First-principles data

Q: What does r2SCAN give for BaCa₄Cd (space group P4/mmm) (under biaxial strain of +1.5% in the (001) plane)?
A: The volume is 41.6 Å³ per atom.

Q: What does r2SCAN give for Ba3Sr3Ge4 (space group Amm2)?
A: The volume is 34.8 Å³ per atom.

Task: estimate the r2SCAN result for TaMnRuPt (space group Pmmm).
Answer: volume 15.0 Å³ per atom

Task: estimate the PBEsol result for NiAgPb₄ (space group P4/mmm).
Answer: volume 25.1 Å³ per atom